Within r²SCAN, BaMgAg4In2 (space group R-3m) is found to have a Fermi-level DOS projected onto Ba 5d orbitals (per eV per Ba atom) of 0.88, a Fermi-level DOS projected onto Ag 4d orbitals (per eV per Ag atom) of 0.053, a Fermi-level DOS projected onto In 5s orbitals (per eV per In atom) of 0.065 and a Fermi-level DOS projected onto In 5p orbitals (per eV per In atom) of 0.81.

Within r²SCAN, a randomly substituted solid solution of Pb0.738Ti0.262O2 (space group P42/mnm) is found to have a mean nearest-neighbor Pb–O bond distance of 2.17 Å and a mean nearest-neighbor Ti–O bond distance of 2.00 Å.

Within r2SCAN+rVV10, Ba6NiPt2 (space group C2/m) is found to have a N(EF) with SOC of 0.47 per eV per atom.

Ba2NiRhSn4 (space group Amm2) was studied in r²SCAN, where its volume-normalised absorption cross-section of a small spherical particle in water over 400–700 nm equals 17 μm²/μm³ and its volume-normalised absorption cross-section of a small spherical particle in water over 700–1350 nm equals 9.5 μm²/μm³.

ordered GeTe0.8S0.2 (space group Imm2) was studied in r2SCAN + spin-orbit coupling (remark: The undoped crystal's own electrons and holes change the coefficient by 10 μV/K or more up to 10¹⁹ per cm³ at 600 K and up to 10¹⁹ at 900 K, and the second set's often at heavier doping and lower temperature too. Those values hang on the gap, and on giving electrons and holes the same relaxation time. r2SCAN usually makes a gap too narrow. HSE06 gives these bands a gap of 0.47 eV), where its σ/τ at zero doping and T = 300 K equals 0.012 ×10¹⁸ per Ω m s, its σ/τ at zero doping and T = 600 K equals 0.49 ×10¹⁸ per Ω m s and its σ/τ at zero doping and T = 900 K equals 2.4 ×10¹⁸ per Ω m s.

Within r²SCAN, Ta2V3Mo4 (space group C2/m) is found to have a N(EF) of 0.87 per eV per atom.

Within r2SCAN+rVV10, amorphous (PbO)0.203(Bi2O3)0.052(Al2O3)0.049(SiO2)0.696 (remark: a learned potential made the glass) is found to have a mass density of 4.27 g/cm³.

Sc(NO3)2(OH)·3H2O (space group P-1) was studied in r2SCAN+rVV10, where its shear modulus G equals 10.5 GPa, its modulus of elasticity equals 27.2 GPa, its Poisson's ratio ν equals 0.29, its ρ equals 2.11 g/cm³, its bulk modulus (K) equals 17.2 GPa and its A^U equals 3.6. In experiments on it, the density is 1.889 g/cm³ (triclinic).

Within HSE, scheelite-type barium tungstate is found to have a calculated electronic band gap of 6.3 eV.

ordered YAs0.5Sb0.5 (space group P-6m2) was studied in GGA-PBEsol, where its calculated electronic band gap equals 0.0 eV.

Al6PAs5 (space group P-4m2) (at 4 GPa) was studied in r²SCAN, where its calculated direct band gap equals 1.701 eV.

KLiRhF6 (space group P312) was studied in r²SCAN, where its formation energy relative to the convex hull equals 24 meV per atom, its E_coh equals 3.88 eV atom⁻¹ and its ρ equals 3.21 g/cm³.